First-principles data

Crystal; Space group; Theory; Remark; ⟨μ_h⟩ in the strained plane (300 K) [cm² V⁻¹ s⁻¹]; Mobility of holes along the normal to the strained plane at room temperature [cm² V⁻¹ s⁻¹]
AlBP2; R3m; PBEsol on HSE06 bands with spin–orbit coupling; doubtful; 224.7; 363.9